Calculated properties

PBEsol predicts that TiPd2In [P4/mmm] has a volume of the conventional unit cell (4 atoms) of 65.45 Å³ and a volume per atom of 16.36 Å³. r²SCAN predicts that chromium diboride [R-3m] has a volume of the conventional unit cell (hexagonal axes) of 209.5 Å³, a number of formula units Z of 9 and a volume per atom of 7.760 Å³. r²SCAN predicts that Fe4GaB4 [Immm] has a volume of the conventional unit cell (Z = 2) of 156.1 Å³ and a volume per atom of 8.670 Å³. r2SCAN+rVV10 predicts that SbAsSe4 [C2/m] has a volume of the conventional unit cell of 630.0 Å³ and a number of formula units Z of 4. HSE06 predicts that MnRuPtAl [F-43m] has a volume of the conventional unit cell (16 atoms) of 224.1 Å³ and a volume per atom of 14.00 Å³. PBEsol predicts that Ta2Au3 [P4/nmm] has a volume of the conventional unit cell (Z = 2) of 170.7 Å³. r²SCAN predicts that Rb2O2 [Immm] has a volume of the conventional unit cell (Z = 2) of 176.8 Å³. r²SCAN predicts that Ti3OsB4 [Pmmm] has a volume of the conventional unit cell of 80.24 Å³ and a number of atoms in the cell of 8. PBE predicts that L12 LuPt3 has a volume of the conventional unit cell (4 atoms) of 68.23 Å³ and a volume per atom of 17.06 Å³. r²SCAN predicts that Hf4MoWPb2 [P4/mmm] has a volume of the conventional unit cell of 162.6 Å³, a number of formula units Z of 1 and a volume per atom of 20.33 Å³. r²SCAN gives La2Ni5C3 [P4/mbm] a volume of the conventional unit cell (20 atoms) of 275.6 Å³ and a volume per atom of 13.78 Å³. HSE06 predicts that NbV5C4 [P4/m] has a volume of the conventional unit cell (10 atoms) of 95.90 Å³ and a volume per atom of 9.590 Å³. r²SCAN gives lanthanum orthotantalate [I41/a] a volume of the conventional unit cell of 339.6 Å³ and a number of atoms in the cell of 24. HSEsol predicts that Sc3BiC [R-3m] has a volume of the conventional unit cell (hexagonal axes, 15 atoms) of 275.5 Å³. PBE gives Sr2ZrTiO6 [P4mm] a volume of the conventional unit cell of 135.2 Å³, a number of formula units Z of 1 and a volume per atom of 13.52 Å³. r2SCAN+rVV10 predicts that K3YNp2Te6 [C2/m] has a volume of the conventional unit cell (24 atoms) of 869.3 Å³ and a volume per atom of 36.22 Å³. PET-MAD-S 1.6 (machine-learned potential) predicts that CdSiF6 [R-3] has a volume of the conventional unit cell (hexagonal axes, 24 atoms) of 295.1 Å³ and a volume per atom of 12.29 Å³. r²SCAN predicts that In6B [Pmmn] has a volume of the conventional unit cell (56 atoms) of 1333 Å³. MACE-MPA-0+D3(BJ) (machine-learned potential) predicts that 2H-copper aluminum dioxide [P63/mmc] has a volume of the conventional unit cell (Z = 2) of 80.53 Å³. PET-MAD (a learned potential that was trained on r2SCAN), at its own relaxed structure and not DFT's gives stibnite diantimony trisulfide [Pnma] a volume of the conventional unit cell (Z = 4) of 521.0 Å³ and a volume per atom of 26.05 Å³. PBEsol gives PtIrSi [F-43m] a volume of the conventional unit cell (12 atoms) of 177.4 Å³. PBEsol predicts that HfZr2Pt2NiAl3 [Imm2] has a volume of the conventional unit cell of 600.8 Å³ and a number of atoms in the cell of 36. r2SCAN+rVV10 predicts that MgPdInSb3 [R3m] has a volume of the conventional unit cell (hexagonal axes, Z = 6) of 963.0 Å³. r2SCAN+rVV10 gives lead chloroplatinate [R-3m] a volume of the conventional unit cell (hexagonal axes) of 637.4 Å³ and a number of formula units Z of 3. PET-MAD-S 1.6 (machine-learned potential) predicts that chalcopyrite BeGeN2 has a volume of the conventional unit cell (16 atoms) of 146.8 Å³. PET-OMAD-S (machine-learned potential) predicts that YHg3 [P63/mmc] has a volume of the conventional unit cell (Z = 2) of 179.5 Å³. MS-B86bl predicts that ordered Si0.5Sn0.5 [P-4m2] has a volume of the conventional unit cell of 218.1 Å³, a number of atoms in the cell of 8 and a volume per atom of 27.26 Å³. r²SCAN predicts that Ta2WMo3N2 [P4mm] has a volume of the conventional unit cell (8 atoms) of 105.8 Å³ and a volume per atom of 13.23 Å³. PBEsol gives Cs2KInCl4 [P2/m] a volume of the conventional unit cell (Z = 1) of 284.0 Å³ and a volume per atom of 35.50 Å³. r²SCAN gives Er2Ni2Pb [Cmmm] a volume of the conventional unit cell of 200.8 Å³ and a number of formula units Z of 2. PBEsol gives Cs2Ba2STe2 [C2/m] a volume of the conventional unit cell (Z = 2) of 609.0 Å³ and a volume per atom of 43.50 Å³. r²SCAN gives HfZrN [Pm] a volume of the conventional unit cell (Z = 4) of 188.4 Å³ and a volume per atom of 15.70 Å³.